Compound; Symmetry; Theory; Remark; Hole effective mass (harmonic mean over directions) [mₑ]
CdGePSb; I2₁2₁2₁; MVS; -; 0.188
AsNa₂O₁₀PTe₂; P1; PBEsol+D3(BJ); doubtful; 1.237